formula & space group & theory & remark & result \\
\hline
ErKTe2 & R-3m & r2SCAN+rVV10 & - & cell volume (hexagonal axes) 410.9 Å³; number of formula units Z 3 \\
Mo2CrNaO8 & C2/c & PBE+U & - & unit cell volume 562.6 Å³; number of atoms in the cell 48 \\
LiN & Pmmm & r2SCAN meta-GGA & - & unit cell volume (Z = 2) 44.28 Å³ \\
matlockite-type BaFI & P4/nmm & DFT (PBEsol) & - & cell volume (Z = 2) 168.0 Å³ \\
cubic SrZrO3 & Pm-3m & DFT (PBEsol) & - & conventional cell volume 70.46 Å³; number of formula units Z 1; volume per atom 14.09 Å³ \\
copper selenophosphate & Pmn2_1 & r2SCAN meta-GGA & - & volume of the conventional unit cell 326.2 Å³; number of formula units Z 2 \\
Al4Bi3LaO12 & Im-3m & DFT (PBEsol) & - & unit cell volume (Z = 2) 424.7 Å³ \\
Ge5Se7 & C2/m & PET-OMat-S (machine-learned potential) & doubtful: it relaxed to a cell whose proportions differ from the given one's by over 8% & volume of the unit cell (24 atoms) 599.3 Å³; volume per atom 24.97 Å³ \\
AlAu6Mg5 & Immm & r2SCAN meta-GGA & - & cell volume (24 atoms) 413.8 Å³ \\
In4NP2Sb & Pmm2 & PET-MAD-S 1.6 (machine-learned potential) & - & unit cell volume 197.5 Å³; number of formula units Z 1 \\
trigonal barium silicide & P-3m1 & DFT (PBEsol) & - & cell volume V 74.40 Å³; number of formula units Z 1 \\
YSiO & P4/nmm & DFT (PBEsol) & - & unit cell volume (Z = 2) 104.8 Å³ \\